With r²SCAN, we obtain for Sc2Ir3Ga in Cmmm a net magnetic moment of 0.00 μB/formula unit.
Calculations on VCo2Sn in Fm-3m with GGA-PBE yield a net magnetic moment of 3.00 μB/formula unit.
Calculations on half-Heusler LuPdSb in F-43m with r2SCAN+rVV10 yield a net magnetic moment of 0.00 μB/formula unit.
Calculations on KNaBi2Ti4O12 in Amm2 with r²SCAN yield a net magnetic moment of 0.00 μB/formula unit.
With HSEsol, we obtain for TmTh2Pt2AgSn3 in P3m1 (remark: 4f moments left out) a net magnetic moment of 0.00 μB/formula unit.
With r2SCAN+rVV10, we obtain for Ni2MnS3 in P6_3/mmc a net magnetic moment of 0.00 μB/formula unit.
Calculations on CoCuPd8 in Cmmm with HSEsol (remark: another spin order may be lower) yield a net magnetic moment of 4.68 μB/formula unit.
Calculations on CrFe3S4 in P-43m with r2SCAN+SOC (remark: doubtful; another spin order may be lower) yield a net magnetic moment of 7.98 μB/formula unit.
With HSE, we obtain for LuAgCu4S4 in P2/m a net magnetic moment of 0.00 μB/formula unit.
Calculations on Co2NiCu in I4/mmm with DFT-LDA (remark: another spin order may be lower) yield a net magnetic moment of 3.83 μB/formula unit.
With r2SCAN+rVV10, we obtain for zinc tin phosphide in P-4m2 a net magnetic moment of 0.00 μB/formula unit.
With r²SCAN, we obtain for KNaSeF6 in R3 a net magnetic moment of 0.00 μB/formula unit.